DFT-r2SCAN predicts that orthorhombic Pd5AgAs2 (space group Immm) has a bare conduction-electron plasma energy E_p of 4.18 eV, a lowest bare plasma energy over all polarisations of 3.66 eV, a −ε′/ε″ (633 nm) of 0.55, a solar absorptance of an opaque sample of 37 %, a VLT (10 nm film) of 33 % and a hyperbolic bandwidth of 0.00 eV.
DFT-r2SCAN gives Hf4ZnSnN2 (space group P-6m2) a bare conduction-electron plasma energy E_p of 3.76 eV, a lowest bare plasma energy over all polarisations of 1.86 eV, a lowest plasmon energy of 16.48 eV, a −ε′/ε″ (633 nm) of 0.15, a solar absorptance of an opaque sample of 41 % and a VLT (10 nm film) of 26 %.